Formula; Symmetry; System; Theory; Remark; Result
Al5C3N; #186; N on the Al site, site 2b at 1/3 2/3 0.89; r2SCAN with HSE06 band edges; further charges may be stable; "number of unpaired electrons (q = 0) 0.00; number of unpaired electrons (q = -1) 1; number of unpaired electrons (q = -2) 2"
FeAs4; #12; at 300 K; r²SCAN; -; "lattice contribution to the thermal conductivity 25 W m-1 K-1; isotopically pure lattice thermal conductivity 25 W m-1 K-1; κL at 100 nm grain size 14 W m-1 K-1; thermal diffusivity of the lattice 12 mm²/s; volumetric heat capacity at constant volume 2.10 MJ/(m³ K); heat-capacity-weighted anharmonic linewidth-to-frequency ratio in percent 0.31"